tetragonal strontium manganese oxide Sr5Mn5O13 in P4/m, No. 83, V_Mn[0] defect, site 4k at 0.1 0.69 0.5, Mn-rich | r2SCAN+U | change of net moment 3 μB
mullite-type Bi2Fe4O9, V_Bi[0] defect, Bi-rich | r2SCAN+U | change of net moment 1 μB